RPA on RPBE's orbitals, for r²SCAN's lowest face run on CrB-type HfAl in Cmcm finished: surface energy by the RPA = 1.93 J/m²